formula, symmetry, method, result
FeBi2F8, C2/m, r2SCAN meta-GGA, unit cell volume 319.9 Å³; number of formula units Z 2
CaB2S4, Cccm, DFT-LDA, unit cell volume (28 atoms) 473.0 Å³; volume per atom 16.89 Å³
LaIrPdSb2, P4/nmm, r2SCAN meta-GGA, unit cell volume (Z = 2) 224.1 Å³
PdSb2, Pa-3, PET-OMat-S (machine-learned potential), unit cell volume 283.5 Å³; number of formula units Z 4; volume per atom 23.63 Å³